Computed values

| Compound | Space group | Functional | Incompressibility [GPa] |
|---|---|---|---|
| Hf2 O3 | P$\bar{4}$m2 | r²SCAN | 260 |
| Al2 Fe1 Ga1 Mg2 O8 | C222$_1$ | r2SCAN+U | 201 |
| ScV3N4 | Cmmm | PBEsol | 306 |
| In1 Mo1 Ti2 | P4/mmm | r²SCAN | 137 |
| Ru1 S6 V3 | P6$_3$22 | r²SCAN | 80 |
| La4CoPd3 | Pmm2 | r²SCAN | 62 |
| Y2Ru3Pd | R-3m | r²SCAN | 165 |
| LaPd2Cu3 | Cmmm | r²SCAN | 127 |
| Ca3SeTe2 | Immm | PET-MAD-S 1.6 (machine-learned potential) | 43 |
| F1 Rh1 S1 | P3m1 | r2SCAN+rVV10 | 58 |
| Mo1 Si6 W2 | Fmmm | PBEsol | 228 |
| Ba1 F5 Ti1 | C2/c | r2SCAN+U | 52 |
| Bi1 Pt1 Te1 | P2$_1$3 | r2SCAN+rVV10 | 100 |
| Y6As5Se | C2/m | r²SCAN | 82 |
| Cu1 La3 Mg3 Pt2 | P$\bar{6}$2m | r²SCAN | 68 |
| Cs2MnCl6 | Fm-3m | r2SCAN+U+rVV10 | 16 |